Computed values

With r2SCAN+rVV10 with HSE06 band edges, we obtain for a Ni dopant on an Al site (Ni_Al) in AgHg2AlTe4 (No. 121) a donor level (+/0) above E_v of 0.12 eV, a donor level (+/0) below E_c of 0.85 eV, an acceptor level (0/-) above E_v of 0.44 eV and an acceptor level (0/-) below E_c of 0.52 eV.